[r²SCAN] tetragonal calcium nitride fluoride [I41/amd]: conventional cell volume (16 atoms) = 244.5 Å³, volume per atom = 15.28 Å³
[GGA-PBEsol] monoclinic SrCd5Se6 [C2/m]: volume of the unit cell (24 atoms) = 562.3 Å³
[PET-OMat-S (machine-learned potential)] orthorhombic WCoIr [Imma]: unit-cell volume = 165.7 Å³, number of formula units Z = 4
[r2SCAN+D3(BJ)] tetragonal UNI [P4/nmm]: unit cell volume (6 atoms) = 144.4 Å³, volume per atom = 24.07 Å³
[BEEF-vdW] Co2PtNiAl2 [P4mm]: conventional cell volume (Z = 1) = 74.40 Å³
[GGA-PBEsol] CoNi [P4/mmm]: volume of the conventional unit cell = 62.27 Å³, number of formula units Z = 3
[PET-OMat-S (machine-learned potential)] rhombohedral K4CdP2 [R-3m]: cell volume (hexagonal axes, Z = 3) = 773.7 Å³
[MACE-MPA-0 (machine-learned potential)] trigonal PbGaSnH [P3m1]: cell volume = 87.14 Å³, number of formula units Z = 1
[r2SCAN+rVV10] tetragonal HfW2Au [P4/nmm]: unit cell volume = 137.2 Å³, number of atoms in the cell = 8
[DFT-LDA] monoclinic SnP2 [P21/m]: unit cell volume (Z = 2) = 128.0 Å³, volume per atom = 21.33 Å³
[HISS+SOC] Nb3Au2 [I4/mmm]: volume of the conventional unit cell (Z = 2) = 174.0 Å³
[r²SCAN] hexagonal ScNbNi6 [P-6m2]: volume of the unit cell (Z = 1) = 97.12 Å³
[GGA-PBEsol] NiCu4Sn [F-43m]: cell volume = 309.9 Å³, number of formula units Z = 4, volume per atom = 12.91 Å³
[r²SCAN] tetragonal Nb3Be2 [P4/mbm]: unit-cell volume (Z = 2) = 142.4 Å³
[GGA-PBE] monoclinic Sr2HfTaO6 [C2/m]: volume of the conventional unit cell = 273.2 Å³, number of formula units Z = 2
[r²SCAN] orthorhombic FeCo2B [Cmcm]: unit cell volume (Z = 4) = 151.8 Å³
[r2SCAN+rVV10] monoclinic Sr5P3 [C2/m]: cell volume (32 atoms) = 976.3 Å³
[r2SCAN+rVV10] orthorhombic germanium disulfide [Cmmm]: conventional cell volume = 285.0 Å³, number of formula units Z = 4, volume per atom = 23.75 Å³
[r2SCAN+rVV10] alpha-manganese sulfide: unit cell volume (8 atoms) = 136.3 Å³, volume per atom = 17.04 Å³
[r²SCAN] TaNi2Ir [I4/mmm]: unit cell volume = 104.5 Å³, number of formula units Z = 2
[GGA-PBEsol] PtNi7Ge7Si [Cm]: unit cell volume (Z = 2) = 427.4 Å³
[GGA-PBEsol] hexagonal Ba2Zn2SiPb [P-6m2]: cell volume V = 173.5 Å³, number of formula units Z = 1
[r²SCAN] monoclinic Ca2Rh3P2 [C2/m]: volume of the conventional unit cell (Z = 2) = 244.6 Å³, volume per atom = 17.47 Å³
[HSE] BaHgAsH [R3m]: volume of the unit cell (hexagonal axes, 12 atoms) = 453.8 Å³, volume per atom = 37.82 Å³